Task: estimate the HSEsol result for ordered KBr₀.₅Cl₀.₅ (Cm).
Answer: unit cell volume (32 atoms) 1054 Å³

Task: estimate the r²SCAN result for Ti₅CSb₃ (P6₃/mcm).
Answer: unit cell volume 302.9 Å³ and number of formula units Z 2

Task: estimate the PBEsol result for Y₅Mo₂Se₁₂ (C2/m).
Answer: unit-cell volume 957.8 Å³ and number of formula units Z 2

Task: estimate the r2SCAN+U+rVV10 result for Na₆Mn₃Cl₁₄ (P3).
Answer: unit cell volume 570.2 Å³ and number of atoms in the cell 23

Q: What does r²SCAN give for Ba₂CaO₃ (Immm)?
A: The unit cell volume (12 atoms) is 224.5 Å³ and the volume per atom is 18.71 Å³.

Task: estimate the PBEsol result for HgCoS₂ (R3̄m).
Answer: conventional cell volume (hexagonal axes, Z = 3) 212.8 Å³ and volume per atom 17.73 Å³

Task: estimate the MACE-MPA-0 (machine-learned potential) result for GeZn₂O₃ (P3m1).
Answer: unit cell volume 167.6 Å³, number of formula units Z 2 and volume per atom 13.97 Å³

Q: What does LDA give for CaF₂ (Pnnm)?
A: The unit cell volume is 89.05 Å³ and the number of atoms in the cell is 6.

Task: estimate the r²SCAN result for Y₃O₂F₅ (Pnma).
Answer: unit-cell volume (40 atoms) 518.4 Å³

Q: What does GFN1-xTB (tight binding) give for WMoSe₄ (P6̄m2)?
A: The unit cell volume is 116.1 Å³, the number of formula units Z is 1 and the volume per atom is 19.35 Å³.

Task: estimate the r²SCAN result for LiNiPtGe (Pmmm).
Answer: unit-cell volume 50.24 Å³ and number of formula units Z 1

Q: What does PBEsol give for elpasolite Cs₂NaBiF₆?
A: The volume of the unit cell (Z = 4) is 764.8 Å³.

Task: estimate the r2SCAN+rVV10 result for NaYSi2O4(OH)4 (P21).
Answer: unit cell volume 299.8 Å³ and number of formula units Z 2

Task: estimate the r2SCAN+U result for GeMoO₄ (Cmmm).
Answer: volume of the conventional unit cell (12 atoms) 124.7 Å³

Q: What does LDA give for TlLuTe₂ (P6₃/mmc)?
A: The unit cell volume (8 atoms) is 247.3 Å³.

Q: What does PBEsol give for ordered HgS₀.₂Se₀.₈ (I4̄m2)?
A: The volume of the conventional unit cell is 565.9 Å³, the number of atoms in the cell is 20 and the volume per atom is 28.29 Å³.

Task: estimate the SevenNet-0 (machine-learned potential) result for SrZnIn3 (I4mm).
Answer: volume of the conventional unit cell (Z = 2) 269.7 Å³ and volume per atom 26.97 Å³

Q: What does r2SCAN+rVV10 give for CsCeAuSe₃ (Cmcm)?
A: The unit-cell volume (24 atoms) is 716.4 Å³.

Task: estimate the PBEsol result for Ti3TaCoAl5 (P4mm).
Answer: volume of the unit cell 149.7 Å³ and number of atoms in the cell 10

Q: What does r²SCAN give for Co₈Al₇ (P3̄m1)?
A: The conventional cell volume (30 atoms) is 339.6 Å³.

Q: What does PET-OMat-S (machine-learned potential) give for Pt₄GeSe₅ (R3̄m)?
A: The volume of the unit cell (hexagonal axes) is 572.0 Å³, the number of formula units Z is 3 and the volume per atom is 19.07 Å³.

Q: What does r²SCAN give for LuY(BO₃)₂ (P2/c)?
A: The volume of the unit cell (20 atoms) is 231.4 Å³ and the volume per atom is 11.57 Å³.

Task: estimate the r²SCAN result for ZrVSiN (R3m).
Answer: unit cell volume (hexagonal axes, Z = 3) 161.7 Å³ and volume per atom 13.48 Å³

Q: What does PET-OMAD-S (machine-learned potential) give for CdHgSSe (R3m)?
A: The unit cell volume (hexagonal axes) is 320.3 Å³, the number of formula units Z is 3 and the volume per atom is 26.69 Å³.